DFT results

wurtzite-derived Zn₃MoN₄ by r2SCAN, harmonic => ratio of the lowest phonon gap's upper edge to its lower (1 if there is no gap) by r2SCAN 1.54, zero-point energy by r2SCAN 68.4 meV per atom, vibrational entropy at 298 K by r2SCAN 160.0 J/(mol K)
orthorhombic MnGaAl [Amm2, no. 38] by r2SCAN meta-GGA => energy above hull 59 meV/atom, cohesive energy 3.39 eV/atom, states at Fermi level 0.43 per eV per atom, unenhanced Sommerfeld coefficient 3.03 mJ/(mol K²), density 5.16 g/cm³
Zr3PdPt2Ga2Al [Amm2] by r2SCAN meta-GGA => energy above hull 8 meV/atom, cohesive energy 5.65 eV/atom, states at Fermi level 0.23 per eV per atom, unenhanced Sommerfeld coefficient 4.95 mJ/(mol K²), density 9.83 g/cm³, formation energy with spin-orbit coupling -1.003 eV/atom
hexagonal SrPd₅ [P6/mmm, no. 191] by r2SCAN meta-GGA => energy above hull 0.0 meV/atom, cohesive energy 4.10 eV/atom, states at Fermi level 0.87 per eV per atom, unenhanced Sommerfeld coefficient 12.24 mJ/(mol K²), density 9.24 g/cm³ [lab value: density 9.266 g/cm³ (Cu5Ca type)]
orthorhombic BaAg₂Cl₆ [Immm, no. 71] by r2SCAN+rVV10 => energy above hull 22 meV/atom, cohesive energy 3.20 eV/atom, states at Fermi level 0.33 per eV per atom, unenhanced Sommerfeld coefficient 7.02 mJ/(mol K²), density 4.01 g/cm³
orthorhombic Ni₅Ge [Cmme, no. 67] by PBEsol+DMFT at 600 K with a fixed double counting => magnetic ions' share of the states at the poorer edge of the gap by DMFT, taken as 0 if there is no gap or a wide band sets it 0.00 %, electronic heat capacity coefficient by DMFT 25.92 mJ/(mol K²)
Li6Ce2UN6 [P-31m] by r2SCAN meta-GGA => energy above hull 0.0 meV/atom, cohesive energy 4.60 eV/atom, states at Fermi level 0.48 per eV per atom, unenhanced Sommerfeld coefficient 17.1 mJ/(mol K²), density 5.92 g/cm³, formation energy with spin-orbit coupling -1.174 eV/atom
tetragonal NbMn₂Pt₉ [P4/mmm, no. 123] by r2SCAN meta-GGA => energy above hull 7 meV/atom, cohesive energy 5.93 eV/atom, states at Fermi level 0.71 per eV per atom, unenhanced Sommerfeld coefficient 20.2 mJ/(mol K²), density 17.8 g/cm³, formation energy with spin-orbit coupling -0.576 eV/atom
tetragonal Yb₃Ag₂ [P4/mbm, no. 127] by r2SCAN meta-GGA => energy above hull 0.0 meV/atom, cohesive energy 2.67 eV/atom, states at Fermi level 0.98 per eV per atom, unenhanced Sommerfeld coefficient 11.55 mJ/(mol K²), density 9.19 g/cm³, formation energy with spin-orbit coupling -0.315 eV/atom [lab value: density 8.56 g/cm³ (U3Si2 type, X-ray density, X-ray diffraction)]
K2PtF6 [P-3m1] by r2SCAN meta-GGA => vibrational entropy (50 K) 32.4 J/(mol K), vibrational entropy (100 K) 91.8 J/(mol K), vibrational entropy (200 K) 190.8 J/(mol K), vibrational entropy (298 K) 262.8 J/(mol K), vibrational entropy (600 K) 405.9 J/(mol K), vibrational entropy (1000 K) 517.5 J/(mol K)
Sr4GaBi [C2/c] by r2SCAN meta-GGA => energy above hull 51 meV/atom, cohesive energy 2.66 eV/atom, states at Fermi level 0.20 per eV per atom, unenhanced Sommerfeld coefficient 2.88 mJ/(mol K²), density 4.32 g/cm³, formation energy with spin-orbit coupling -0.596 eV/atom
orthorhombic Y₃ZnSi₃ [Imm2, no. 44] by r2SCAN meta-GGA => energy above hull 42 meV/atom, cohesive energy 4.76 eV/atom, states at Fermi level 0.43 per eV per atom, unenhanced Sommerfeld coefficient 7.00 mJ/(mol K²), density 4.72 g/cm³
InTa4S8 [P63/mmc] by r2SCAN meta-GGA => energy above hull 1 meV/atom, cohesive energy 5.61 eV/atom, states at Fermi level 0.39 per eV per atom, unenhanced Sommerfeld coefficient 11.8 mJ/(mol K²), density 5.90 g/cm³, formation energy with spin-orbit coupling -1.156 eV/atom
amorphous Ge₃₃Se₅₁Te₁₆ by r2SCAN+rVV10 (remark: a learned potential made the glass) => vibrational entropy at 300 K 4.96 k_B per atom, zero-point energy 26.8 meV/atom
rhombohedral Mg₂Pd₄InSn [R3̄m, no. 166] by r2SCAN meta-GGA => energy above hull 0.0 meV/atom, cohesive energy 3.87 eV/atom, states at Fermi level 0.32 per eV per atom, unenhanced Sommerfeld coefficient 6.08 mJ/(mol K²), density 8.82 g/cm³, formation energy with spin-orbit coupling -0.682 eV/atom
cubic VRu₂Si [Fm3̄m, no. 225] by PBEsol+DMFT (remark: not the ground state) => electronic heat capacity coefficient γ 15.024 mJ/(mol K²)
hexagonal Pd₃In [P6₃/mmc, no. 194], (0001)-oriented surface, 11.3 Å thick film by PBEsol+DMFT => electronic heat capacity coefficient γ 3.876 mJ/(mol K²)
NbIrIn [P-62m] by r2SCAN meta-GGA => energy above hull 61 meV/atom, cohesive energy 5.68 eV/atom, states at Fermi level 0.40 per eV per atom, unenhanced Sommerfeld coefficient 2.85 mJ/(mol K²), density 12.86 g/cm³, formation energy with spin-orbit coupling -0.360 eV/atom
amorphous Hf35Lu34Zr31 oxide by r2SCAN+rVV10 (remark: a learned potential made the glass) => vibrational entropy at 300 K 2.50 k_B per atom, zero-point energy 64.6 meV/atom
monoclinic MnAg₂Au₆ [C2/m, no. 12] by r2SCAN meta-GGA => energy above hull 6 meV/atom, cohesive energy 3.42 eV/atom, states at Fermi level 0.27 per eV per atom, unenhanced Sommerfeld coefficient 5.85 mJ/(mol K²), density 15.56 g/cm³, formation energy with spin-orbit coupling -0.144 eV/atom
ZrCuGeAs [P4/nmm] by r2SCAN meta-GGA => isochoric heat capacity (50 K) 24.8 J/(mol K), isochoric heat capacity (100 K) 63.6 J/(mol K), isochoric heat capacity (200 K) 88.0 J/(mol K), isochoric heat capacity (298 K) 94.4 J/(mol K), isochoric heat capacity (600 K) 98.4 J/(mol K), isochoric heat capacity (1000 K) 99.2 J/(mol K)
monoclinic Ca₄PtAg₃ [Pm, no. 6] by r2SCAN meta-GGA => energy above hull 0.0 meV/atom, cohesive energy 3.32 eV/atom, states at Fermi level 0.45 per eV per atom, unenhanced Sommerfeld coefficient 8.40 mJ/(mol K²), density 5.52 g/cm³, formation energy with spin-orbit coupling -0.476 eV/atom
La2AgAuGe2 [P-6m2] by r2SCAN meta-GGA => energy above hull 6 meV/atom, cohesive energy 4.49 eV/atom, states at Fermi level 0.16 per eV per atom, unenhanced Sommerfeld coefficient 2.22 mJ/(mol K²), density 8.36 g/cm³, formation energy with spin-orbit coupling -0.852 eV/atom
MnP-type PdGe [Pnma, no. 62], under 7.5 GPa pressure by PBEsol+DMFT => electronic heat capacity coefficient γ 1.028 mJ/(mol K²)
hexagonal TiFe₆Ge₄Si₂ [P6/mmm, no. 191] by PBEsol+DMFT => electronic heat capacity coefficient γ 160.9 mJ/(mol K²)
amorphous 46.2Ta₂O₅–24.8Al₂O₃–29.1TiO₂ (mol%) by r2SCAN+rVV10 (remark: a learned potential made the glass) => vibrational entropy at 300 K 2.18 k_B per atom, zero-point energy 77.2 meV/atom
Sc5As4Te [Immm] by r2SCAN meta-GGA => vibrational entropy (50 K) 23 J/(mol K), vibrational entropy (100 K) 94 J/(mol K), vibrational entropy (200 K) 224 J/(mol K), vibrational entropy (298 K) 315 J/(mol K), vibrational entropy (600 K) 483 J/(mol K), vibrational entropy (1000 K) 609 J/(mol K)
monoclinic Y₆AgS₅ [C2/m, no. 12] by r2SCAN meta-GGA => energy above hull 19 meV/atom, cohesive energy 5.45 eV/atom, states at Fermi level 0.39 per eV per atom, unenhanced Sommerfeld coefficient 11.0 mJ/(mol K²), density 5.07 g/cm³
tetragonal Ca₂Ni₄Ge₃Sb [P4̄m2, no. 115] by r2SCAN meta-GGA => energy above hull 82 meV/atom, cohesive energy 4.20 eV/atom, states at Fermi level 0.50 per eV per atom, unenhanced Sommerfeld coefficient 11.7 mJ/(mol K²), density 6.39 g/cm³, formation energy with spin-orbit coupling -0.502 eV/atom
rhombohedral MgNiO₂ [R3̄m, no. 166] by r2SCAN, quasi-harmonic to first order, at constant pressure, with the electrons' part, if any => heat capacity at constant pressure at 300 K by r2SCAN 78.8 J/(mol K)
rhombohedral Ca₃Pt₈As [R3m, no. 160] by r2SCAN meta-GGA => energy above hull 65 meV/atom, cohesive energy 5.35 eV/atom, states at Fermi level 0.44 per eV per atom, unenhanced Sommerfeld coefficient 12.4 mJ/(mol K²), density 12.87 g/cm³, formation energy with spin-orbit coupling -0.776 eV/atom
CsPtTeO6 [P312] by r2SCAN meta-GGA => energy above hull 49 meV/atom, cohesive energy 3.89 eV/atom, states at Fermi level 0.09 per eV per atom, unenhanced Sommerfeld coefficient 1.98 mJ/(mol K²), density 5.66 g/cm³, formation energy with spin-orbit coupling -1.041 eV/atom